With r2SCAN + SOC, we obtain for electrons in AsSeS (space group C2/m) (remark: The undoped crystal's own electrons and holes change the coefficient by 10 μV/K or more up to 10¹⁹ per cm³ at 600 K and up to 10²⁰ at 900 K, and the second set's often at heavier doping and lower temperature too. Those values hang on the gap, and on giving electrons and holes the same relaxation time. r2SCAN usually makes a gap too narrow. HSE06 gives these bands a gap of 0.69 eV) a S (900 K, doping 1e+18 cm⁻³) of -34 μV K⁻¹, a S (900 K, doping 1e+19 cm⁻³) of -91 μV K⁻¹, a S (900 K, doping 1e+20 cm⁻³) of -185 μV K⁻¹ and a S (900 K, doping 1e+21 cm⁻³) of -73 μV K⁻¹. With r2SCAN + SOC, we obtain for n-type conduction in monoclinic Ba₆Te₅Se (space group C2/m) a S (900 K, doping 1e+18 cm⁻³) of -630 μV K⁻¹, a S (900 K, doping 1e+19 cm⁻³) of -432 μV K⁻¹, a S (900 K, doping 1e+20 cm⁻³) of -239 μV K⁻¹ and a S (900 K, doping 1e+21 cm⁻³) of -83 μV K⁻¹. With r2SCAN + SOC, we obtain for n-type conduction in monoclinic C₆H₁₅NO₈ (space group P2₁) (remark: The electrons are so heavy that they may hop rather than move in bands, which the calculation assumes) a S (900 K, doping 1e+18 cm⁻³) of -763 μV K⁻¹, a S (900 K, doping 1e+19 cm⁻³) of -565 μV K⁻¹, a S (900 K, doping 1e+20 cm⁻³) of -366 μV K⁻¹ and a S (900 K, doping 1e+21 cm⁻³) of -158 μV K⁻¹. With HSE06 + SOC, we obtain for n-type conduction in monoclinic Ca₅GeSe₆ (space group C2/m) a S (900 K, doping 1e+18 cm⁻³) of -634 μV K⁻¹, a S (900 K, doping 1e+19 cm⁻³) of -436 μV K⁻¹, a S (900 K, doping 1e+20 cm⁻³) of -242 μV K⁻¹ and a S (900 K, doping 1e+21 cm⁻³) of -78 μV K⁻¹. Calculations on n-type conduction in rhombohedral Ru₃Nb₂Si₂ (space group R3m) with HSE06 + SOC yield a S (900 K, doping 1e+18 cm⁻³) of -260 μV K⁻¹, a S (900 K, doping 1e+19 cm⁻³) of -361 μV K⁻¹, a S (900 K, doping 1e+20 cm⁻³) of -196 μV K⁻¹ and a S (900 K, doping 1e+21 cm⁻³) of -62 μV K⁻¹. With r2SCAN + SOC, we obtain for electrons in Ca4OCl6 (space group P63mc) a S (900 K, doping 1e+18 cm⁻³) of -802 μV K⁻¹, a S (900 K, doping 1e+19 cm⁻³) of -603 μV K⁻¹, a S (900 K, doping 1e+20 cm⁻³) of -405 μV K⁻¹ and a S (900 K, doping 1e+21 cm⁻³) of -208 μV K⁻¹. With r2SCAN + SOC, we obtain for holes in Ba(PF6)2 (space group P-4m2) (remark: The holes are so heavy that they may hop rather than move in bands, which the calculation assumes) a S (900 K, doping 1e+18 cm⁻³) of 879 μV K⁻¹, a S (900 K, doping 1e+19 cm⁻³) of 681 μV K⁻¹, a S (900 K, doping 1e+20 cm⁻³) of 482 μV K⁻¹ and a S (900 K, doping 1e+21 cm⁻³) of 283 μV K⁻¹. Calculations on n-type conduction in orthorhombic SnRhCuS₄ (space group Imma) with HSE06 + SOC yield a S (900 K, doping 1e+18 cm⁻³) of -650 μV K⁻¹, a S (900 K, doping 1e+19 cm⁻³) of -455 μV K⁻¹, a S (900 K, doping 1e+20 cm⁻³) of -277 μV K⁻¹ and a S (900 K, doping 1e+21 cm⁻³) of -134 μV K⁻¹. With HSE06 + SOC, we obtain for holes in Ca(HSeO3)2·H2O (space group P-1) (remark: The holes are so heavy that they may hop rather than move in bands, which the calculation assumes) a S (900 K, doping 1e+18 cm⁻³) of 785 μV K⁻¹, a S (900 K, doping 1e+19 cm⁻³) of 587 μV K⁻¹, a S (900 K, doping 1e+20 cm⁻³) of 388 μV K⁻¹ and a S (900 K, doping 1e+21 cm⁻³) of 186 μV K⁻¹. Calculations on n-type conduction in monoclinic SrRh₂Se₄O₁₂ (space group P2/m) with r2SCAN + SOC yield a S (900 K, doping 1e+18 cm⁻³) of -802 μV K⁻¹, a S (900 K, doping 1e+19 cm⁻³) of -604 μV K⁻¹, a S (900 K, doping 1e+20 cm⁻³) of -405 μV K⁻¹ and a S (900 K, doping 1e+21 cm⁻³) of -207 μV K⁻¹. Calculations on hole-type charge carriers in tetragonal Zn₂YLaAs₂O₂ (space group P4mm) with HSE06 + SOC yield a S (900 K, doping 1e+18 cm⁻³) of 681 μV K⁻¹, a S (900 K, doping 1e+19 cm⁻³) of 483 μV K⁻¹, a S (900 K, doping 1e+20 cm⁻³) of 291 μV K⁻¹ and a S (900 K, doping 1e+21 cm⁻³) of 118 μV K⁻¹. With r2SCAN + SOC, we obtain for hole-type charge carriers in orthorhombic Nb₂CaO₆ (space group Pbam) a S (900 K, doping 1e+18 cm⁻³) of 793 μV K⁻¹, a S (900 K, doping 1e+19 cm⁻³) of 595 μV K⁻¹, a S (900 K, doping 1e+20 cm⁻³) of 397 μV K⁻¹ and a S (900 K, doping 1e+21 cm⁻³) of 205 μV K⁻¹. Calculations on n-type conduction in orthorhombic BiSeI (space group Pnma) with HSE06 + SOC yield a S (900 K, doping 1e+18 cm⁻³) of -654 μV K⁻¹, a S (900 K, doping 1e+19 cm⁻³) of -459 μV K⁻¹, a S (900 K, doping 1e+20 cm⁻³) of -260 μV K⁻¹ and a S (900 K, doping 1e+21 cm⁻³) of -68 μV K⁻¹. With r2SCAN + SOC, we obtain for hole-type charge carriers in cubic Cd₃HgSe₄ (space group P-43m) (remark: The undoped crystal's own electrons and holes change the coefficient by 10 μV/K or more up to 10¹⁸ per cm³ at 600 K and up to 10¹⁹ at 900 K, and the second set's often at heavier doping and lower temperature too. Those values, of which some even have their sign reversed, hang on the gap, and on giving electrons and holes the same relaxation time. r2SCAN usually makes a gap too narrow. HSE06 gives these bands a gap of 0.94 eV) a S (900 K, doping 1e+18 cm⁻³) of -108 μV K⁻¹, a S (900 K, doping 1e+19 cm⁻³) of 417 μV K⁻¹, a S (900 K, doping 1e+20 cm⁻³) of 289 μV K⁻¹ and a S (900 K, doping 1e+21 cm⁻³) of 138 μV K⁻¹. With HSE06 + SOC, we obtain for n-type conduction in hexagonal LaO₃H₃ a S (900 K, doping 1e+18 cm⁻³) of -572 μV K⁻¹, a S (900 K, doping 1e+19 cm⁻³) of -375 μV K⁻¹, a S (900 K, doping 1e+20 cm⁻³) of -187 μV K⁻¹ and a S (900 K, doping 1e+21 cm⁻³) of -53 μV K⁻¹. With r2SCAN + SOC, we obtain for holes in Al3BN4 (space group Cm) a S (900 K, doping 1e+18 cm⁻³) of 813 μV K⁻¹, a S (900 K, doping 1e+19 cm⁻³) of 615 μV K⁻¹, a S (900 K, doping 1e+20 cm⁻³) of 418 μV K⁻¹ and a S (900 K, doping 1e+21 cm⁻³) of 234 μV K⁻¹.